Calculated properties

## orthorhombic LaYCu2Al6 (space group No. 38)
r2SCAN+SOC results
volume of the unit cell: 376.5 Å³
number of atoms in the cell: 20

## hexagonal CaRh3GaGe (space group No. 187)
DFT-PBEsol results
cell volume V (6 atoms): 101.0 Å³

## BAlAsBi (space group R3m)
PET-OMat-S (machine-learned potential) results
unit cell volume (hexagonal axes, Z = 3): 271.7 Å³
volume per atom: 22.64 Å³

## orthorhombic BaMg5Ge3 (space group No. 62)
r2SCANh results
unit cell volume (36 atoms): 816.5 Å³

## monoclinic Nb2PdSe6 (space group No. 9)
r2SCAN+rVV10 results
conventional cell volume: 1650 Å³
number of atoms in the cell: 72

## triclinic FeNbI6 (space group No. 1)
r2SCAN+U+rVV10 results
unit cell volume (Z = 1): 291.8 Å³

## In2SnO4 (space group P21/c)
r2SCAN+rVV10 results
unit cell volume: 839.4 Å³
number of formula units Z: 8

## orthorhombic Hg2ZnSTe2 (space group No. 44)
Stillinger-Weber (force field) results
unit cell volume (12 atoms): 342.7 Å³

## L21 Co2TiSn
HSEsol results
conventional cell volume: 217.9 Å³
number of atoms in the cell: 16

## trigonal TaMo3N4 (space group No. 164)
r2SCAN+SOC results
cell volume (8 atoms): 81.36 Å³

## trigonal MnFeCo (space group No. 156)
MEAM (force field) results
volume of the unit cell (Z = 1): 35.02 Å³

## orthorhombic ZrRhGa (space group No. 38)
DFT-PBEsol results
cell volume V: 98.59 Å³
number of atoms in the cell: 6

## tetragonal As2OTe2 (space group No. 129)
PBE+D3(BJ) results
unit cell volume: 218.9 Å³
number of atoms in the cell: 10
volume per atom: 21.89 Å³

## monoclinic ScSiB3O8 (space group No. 14)
DFT-r2SCAN results
conventional cell volume: 463.3 Å³
number of atoms in the cell: 52

## orthorhombic Nb4V2CuAu3 (space group No. 38)
DFT-r2SCAN results
unit cell volume: 325.6 Å³
number of formula units Z: 2
volume per atom: 16.28 Å³

## monoclinic C12H13NOS (space group No. 4)
r2SCAN+rVV10 results
unit-cell volume (Z = 2): 525.8 Å³
volume per atom: 9.390 Å³

## hexagonal Rb2PuSi3O9 (space group No. 176)
r2SCAN+U results
cell volume: 474.9 Å³
number of formula units Z: 2
volume per atom: 15.83 Å³

## tetragonal TiRh (space group No. 129)
DFT-PBEsol results
volume of the unit cell: 59.92 Å³
number of atoms in the cell: 4
volume per atom: 14.98 Å³

## orthorhombic BaGe (space group No. 63)
r2SCAN+rVV10 results
unit-cell volume: 259.4 Å³
number of atoms in the cell: 8
volume per atom: 32.42 Å³

## tetragonal MoCo (space group No. 123)
TPSS results
conventional cell volume (2 atoms): 25.47 Å³

## rhombohedral ZrTeHI (space group No. 160)
BEEF-vdW results
unit cell volume (hexagonal axes, Z = 3): 295.3 Å³

## Na4CdTl3 (space group P-4m2)
revPBE results
unit cell volume: 228.9 Å³
number of atoms in the cell: 8

## tetragonal BaTiRuAs2 (space group No. 119)
SevenNet-0 (machine-learned potential) results
volume of the unit cell: 223.9 Å³
number of formula units Z: 2

## CaSc3AsSe3 (space group Pm-3m)
DFT-r2SCAN results
cell volume: 172.2 Å³
number of atoms in the cell: 8